DFT-HSE06 gives a defect pair of a B substitutional and a Bi substitutional in Ge (germanium) a binding energy (positive if they attract) (Fermi level at the valence band's top) of 0.41 eV, a binding energy (positive if they attract) (Fermi level at mid-gap) of 0.41 eV, a binding energy (positive if they attract) (Fermi level at the conduction band's bottom) of 0.41 eV and a binding energy (positive if they attract) (between neutral defects) of 1.16 eV.

DFT-r2SCAN gives hexagonal Gd3RbF10 in No. 186 (T/K = 300) a lattice thermal conductivity of 1.6 W/(m K), an isotopically pure lattice thermal conductivity of 1.6 W/(m K), a lattice thermal conductivity in 100 nm grains of 1.3 W/(m K), a lattice thermal diffusivity of 0.64 mm²/s, an isochoric heat capacity of 2.51 MJ/(m³ K) and a heat capacity weighted anharmonic linewidth percent of frequency of 3.7.

DFT-r2SCAN gives tetragonal Al7CuLa2 in No. 99 a bulk modulus of 79 GPa.

PET-OMat-S (machine-learned potential) gives trigonal Ag2Sc3 in No. 164 an energy of formation of -0.06 eV/atom.